| Compound | Space group | Case | Method | Remark | Result |
|---|---|---|---|---|---|
| ScTi2Mo | P4/mmm, No. 123 | - | r²SCAN | - | V_zz at the Sc nucleus -1.80 ×10²¹ V/m²; Sc quadrupolar asymmetry parameter η_Q 0.00; Sc NQCC (absolute value) 9.55 MHz; frequency of the uppermost Sc NQR line 2.05 MHz; V_zz at the Ti nucleus 1.60 ×10²¹ V/m²; Ti quadrupolar asymmetry parameter η_Q 0.00 |
| Zr3Al2 | P4/mbm, No. 127 | at 10 GPa | GGA-PBEsol | - | N(E) within ~0.2 eV of E_F 0.885 states/eV per atom |
| C8H6O5Zn | C2/c | - | r2SCAN+rVV10 | - | formation energy from the elements -0.62 eV per atom |
| CoIr2Pd | R-3m, No. 166 | - | r²SCAN | - | Co-projected spin moment magnitude from a calculation with spin-orbit coupling 2.08 μB; Ir-projected spin moment magnitude from a calculation with spin-orbit coupling 0.36 μB |
| Sb4Se3SI4 | Pm, No. 6 | - | r2SCAN+rVV10 | - | minimum antimony–sulfur bond distance d_min 2.49 Å; minimum antimony–selenium bond distance d_min 2.61 Å; minimum antimony–iodine bond distance d_min 3.13 Å |
| HfZrAg8 | C2/m, No. 12 | under uniaxial strain of +3.6% in the [100] direction, other dimensions fixed | GGA-PBEsol | - | N(E) within ~0.2 eV of E_F 0.437 states/eV per atom; ΔE vs. the undeformed cell 12.52 meV per atom; uniaxial normal stress (compression negative) 6.034 GPa |
| LaAg2Al5 | Immm, No. 71 | - | r²SCAN | - | bare conduction-electron plasma energy E_p 4.38 eV; smallest principal value of unscreened ħω_p 3.61 eV; lowest bulk plasmon energy 13.17 eV; solar absorptivity of the opaque material 37 %; daylight transmission at 10 nm thickness 13 %; hyperbolic spectral bandwidth Δ(ħω) 0.00 eV |
| SrMg11Au | C2/m, No. 12 | - | r²SCAN | - | K_0 41 GPa |
| PdNiSn4 | P4/mmm, No. 123 | at 4 GPa | r²SCAN | - | a 4.416 Å; c-axis lattice parameter 6.333 Å; density 8.604 g/cm^3; mean nearest-neighbour distance 2.695 Å; smallest first-neighbour distance of nickel 2.684 Å; maximum first-shell bond length around nickel 2.684 Å |
| Zn2MnTaO6 | P1 | - | r2SCAN+U and HSE06 | signs depend on the cell's orientation | piezoelectric strain coefficient d11 1.9 pC/N; piezoelectric strain coefficient d12 -0.9 pC/N; piezoelectric strain coefficient d13 -1.5 pC/N; piezoelectric strain coefficient d14 -1.1 pC/N; piezoelectric strain coefficient d15 0.2 pC/N; piezoelectric strain coefficient d16 -0.6 pC/N |
| K2B6H6 | Fm-3m | - | r²SCAN | - | second-order elastic constant C11 28.0 GPa; second-order elastic constant C12 13.0 GPa; second-order elastic constant C44 10.5 GPa |
| Ti4Al2Te | P4/nmm, No. 129 | - | r²SCAN | - | largest atom-resolved magnetic moment 0.88 μB; saturation magnetisation μ_0M_s 0.00 T; absolute spin polarisation at the Fermi level 0.00 %; energy by which FM order is favored over the best competing order -37 meV per magnetic atom |